{"formula": "La₂Mo₂O₇", "sg": "No. 58", "xc": "r2SCAN+U", "percentage change in lattice constant a for a volume change of 1%": 0.23, "percent change in lattice parameter b per 1% change in volume": 0.58, "% change in c per 1% change in cell volume": 0.19}
{"formula": "Mo₇Rh₆", "sg": "No. 166", "xc": "MACE-MPA-0 (machine-learned potential)", "lowest zone-centre optic mode frequency (negative when imaginary) [1/cm]": -32.12}
{"formula": "Ru₂MnSn", "sg": "No. 225", "case": "(110) slab", "xc": "RPBE", "remark": "on (110), nearest to Mn", "RPBE energy barrier for dissociative chemisorption of N₂(g) [eV]": 1.15, "N₂ dissociation TS energy (RPBE) [eV]": 1.15, "RPBE dissociative adsorption energy of N₂ (adjacent fragments) [eV]": 0.41}
{"formula": "LaTiAsO₂", "sg": "No. 63", "case": "temp. 600 K", "xc": "DFT (r2SCAN)", "median mean free path Λ of thermal energy carriers [nm]": 12, "median phonon group velocity (heat-carrying modes) [km s⁻¹]": 3.0, "median phonon lifetime (heat-carrying modes) [ps]": 3.7}
{"formula": "Zr₈Co₂IrCu", "sg": "No. 21", "case": "(110) slab, terminated by Zr over Zr₂CoCu", "xc": "DFT (r2SCAN)", "WF [eV]": 3.70}
{"formula": "LiCaMnH₈", "sg": "No. 82", "xc": "DFT (r2SCAN)", "electron effective mass for density of states calculations [m0]": 1.6, "effective density of states at the conduction band edge at 300 K [per cm³]": 4.9e+19, "gap to the next-higher conduction band [eV]": 1.86, "effective mass of a hole (m*_h) [m0]": 9.1, "m_h* (DOS) [m0]": 17, "valence-band effective DOS at 300 K [per cm³]": 1.7e+21}
{"formula": "SrRuO4", "sg": "I41/a", "xc": "DFT (r2SCAN)", "rms vibrational amplitude of strontium in the c direction at 298 K [Å]": 0.092, "rms thermal displacement of Sr atoms normal to the c axis at 298 K [Å]": 0.100, "rms vibrational amplitude of ruthenium in the c direction at 298 K [Å]": 0.111, "rms thermal displacement of Ru atoms normal to the c axis at 298 K [Å]": 0.089, "rms vibrational amplitude of oxygen in the c direction at 298 K [Å]": 0.119, "rms thermal displacement of O atoms normal to the c axis at 298 K [Å]": 0.124}
{"formula": "V₄Fe₃Ru", "sg": "No. 123", "xc": "r2SCAN + SOC", "anisotropy energy E_ani [meV per magnetic atom]": -0.0047, "magnetization due to electron spin [T]": 0.38}
{"formula": "tetragonal LaFeAsO", "xc": "DFT (r2SCAN)", "second-order elastic constant C11 [GPa]": 169, "second-order elastic constant C12 [GPa]": 50.5, "second-order elastic constant C13 [GPa]": 55.4, "second-order elastic constant C33 [GPa]": 101, "second-order elastic constant C44 [GPa]": 42.0, "second-order elastic constant C66 [GPa]": 61.4}
{"formula": "ordered AuIn₀.₅Al₀.₅SSe", "sg": "No. 1", "xc": "r2SCAN+SOC", "remark": "doubtful", "reciprocal of the direction-averaged inverse hole effective mass [m0]": 1.579}
{"formula": "Sc₂FeCoRu₂Sb₂", "sg": "No. 115", "case": "double counting: fixed, bands: r2scan, kelvin: 600", "xc": "r2SCAN+DMFT at 600 K with a fixed double counting", "spectral weight on magnetic ions normalised to the total at the poorer edge of the DMFT energy gap, assigned 0 if there is no gap or a broad band sets it [%]": 0.00}
{"formula": "As₂SeS₂", "sg": "No. 14", "xc": "r2SCAN+rVV10", "m_h at 5° to [001] [m0]": 0.48, "hole effective mass along the b axis [m0]": 1.1, "hole effective mass at 5 degrees from the direction perpendicular to the bc plane [m0]": 1.4}
{"formula": "clinopyroxene MgGeO3", "sg": "C2/c", "case": "holes", "xc": "r2SCAN + SOC", "thermopower at 300 K for a doping level of 1e+18 cm⁻³ [uV/K]": 650, "thermopower at 300 K for a doping level of 1e+19 cm⁻³ [uV/K]": 452, "thermopower at 300 K for a doping level of 1e+20 cm⁻³ [uV/K]": 261, "thermopower at 300 K for a doping level of 1e+21 cm⁻³ [uV/K]": 113}
{"formula": "FrNaHgTe₂", "sg": "No. 67", "xc": "r2SCAN+rVV10", "EFG tensor eigenvalue V_zz for Te [×10²¹ V/m²]": 52.8, "η_Q(Te)": 0.04}
{"formula": "Zr₅Ga₂Se₂", "sg": "No. 64", "xc": "DFT (r2SCAN)", "average interband contribution to Im(ε) in the 800–2500 nm range": 37}
{"formula": "Al3PAs2", "sg": "I-4m2", "case": "-0.8% biaxial strain in the (110) plane", "xc": "GFN1-xTB (tight binding)", "lowest zone-centre optic mode frequency (negative when imaginary) [1/cm]": 60.77}